{"compound": "YTi3", "space_group": "Cmcm", "method": "DFT-PBEsol", "cell volume V [Å³]": 314.1, "number of formula units Z": 4}
{"compound": "HFeO2", "space_group": "Pmn21", "method": "SevenNet-l3i5 (machine-learned potential)", "cell volume V (Z = 2) [Å³]": 69.04}
{"compound": "Cs2Na2TiTe4", "space_group": "C222", "method": "r2SCAN+D3(BJ)-ATM", "cell volume V [Å³]": 751.2, "number of formula units Z": 2, "volume per atom [Å³]": 41.73}
{"compound": "CoPdCu2N", "space_group": "P4/mmm", "method": "DFT-PBEsol", "cell volume V [Å³]": 54.73, "number of formula units Z": 1, "volume per atom [Å³]": 10.95}
{"compound": "VFe2B2", "space_group": "Cmmm", "method": "DFT-r2SCAN", "cell volume V (20 atoms) [Å³]": 182.0}
{"compound": "LaHfRh", "space_group": "P4/nmm", "method": "DFT-r2SCAN", "cell volume V (Z = 2) [Å³]": 145.7}
{"compound": "Al4AsP3", "space_group": "P-43m", "method": "DFT-PBEsol", "cell volume V (8 atoms) [Å³]": 168.1}
{"compound": "YPtPdIn", "space_group": "F-43m", "method": "DFT (LDA)", "cell volume V [Å³]": 291.0, "number of atoms in the cell": 16}
{"compound": "NbNi3", "space_group": "P6_3/mmc", "method": "DFT-r2SCAN", "cell volume V [Å³]": 96.25, "number of atoms in the cell": 8}
{"compound": "Ba3Be2ZnSi3", "space_group": "P-62m", "method": "DFT-r2SCAN", "cell volume V [Å³]": 225.4, "number of atoms in the cell": 9}
{"compound": "CuAlSeTe", "space_group": "Cc", "method": "MS0", "cell volume V [Å³]": 386.0, "number of formula units Z": 4, "volume per atom [Å³]": 24.12}
{"compound": "W2Zr3C5", "space_group": "R-3m", "method": "DFT-PBEsol", "cell volume V (hexagonal axes, 30 atoms) [Å³]": 349.0}